First-principles data

r2SCAN+rVV10 predicts that ordered In₀.₂₅Ga₀.₇₅Se (space group P6₃mc, #186) has a gap slope with pressure of -40.7 meV/GPa, a calculated gap slope with log volume of 1.07 eV, a calculated least direct gap slope with log volume of 1.07 eV and a hydrostatic bulk modulus of 26.4 GPa.

HSE06 predicts that the neutral Ca self-interstitial in Ca₆As₃O₂ (space group I4/mmm, #139) (33-atom simulation cell) has a density of states within about 0.4 eV of the Fermi level of 0.310 states/eV per atom.

HSE06 predicts that HfAg₂S₃ (space group C2/m, #12) has a calculated least direct gap of 2.06 eV, a calculated band gap with spin-orbit coupling of 2.05 eV and a calculated least direct gap with spin-orbit coupling of 2.05 eV.

r2SCAN gives CuPd₈Sr₃ (space group R3m, #160) a field gradient Vzz (Cu) of -0.69 ×10²¹ V/m², a field gradient's asymmetry (Cu) of 0.00, a quadrupole coupling size (Cu) of 3.69 MHz and a highest NQR line (Cu) of 1.85 MHz.

r2SCAN gives Si₂O₃Cl₂ (space group I2₁3, #199) a calculated least direct gap of 6.56 eV.

r2SCAN+rVV10 gives C₁₀H₈N₆ (space group P2₁, #4) a hole mass (along a) of 2.5 m_e.

r2SCAN gives the (011̄1) surface of Ti₃La₆S₁₄ (space group P3, #143) (La termination above 2 S, from the bulk band edges) a surface ionization energy of 4.16 eV.

HSE06 with spin–orbit coupling gives electrons in HgCs₂O₂ (space group I4/mmm, #139) a Seebeck coefficient at 300 K (doping 1e+18 per cm³) of -622 μV/K, a Seebeck coefficient at 300 K (doping 1e+19 per cm³) of -424 μV/K, a Seebeck coefficient at 300 K (doping 1e+20 per cm³) of -234 μV/K and a Seebeck coefficient at 300 K (doping 1e+21 per cm³) of -95 μV/K.

r2SCAN gives TbCl₂F (space group C2/c, #15) (temp. 300 K) a cubic forces at classical thermal displacements percent of harmonic of 18, a four phonon percent of heat carrying phonons scattering of 9 and a tunnelling percent of conductivity of 9.

r2SCAN with spin–orbit coupling gives RuB2-type OsB₂ (remark: The undoped crystal's own electrons and holes change the coefficient by 10 μV/K or more up to 10²¹ per cm³ at 300 K, up to 10²¹ at 600 K and up to 10²¹ at 900 K, and the second set's often at heavier doping and lower temperature too. Those values, of which some even have their sign reversed, hang on the overlap, and on giving electrons and holes the same relaxation time. r2SCAN can close a real gap. HSE06 gives these bands no gap) a undoped conductivity over relaxation time (c, 300 K) of 390 ×10¹⁸ per Ω m s, a undoped conductivity over relaxation time (c, 600 K) of 390 ×10¹⁸ per Ω m s and a undoped conductivity over relaxation time (c, 900 K) of 400 ×10¹⁸ per Ω m s.

r2SCAN gives AlBiO₃ (space group Pcca, #54) an elastic constant (C44) of 61.7 GPa, an elastic constant (C55) of 39.6 GPa and an elastic constant (C66) of 71.6 GPa.

r2SCAN+D3(BJ) gives ordered Sn₀.₈₇₅Ge₀.₁₂₅AsSe (space group P2, #3) (under an applied pressure of 3 GPa) a volume of 26.1 Å³ per atom.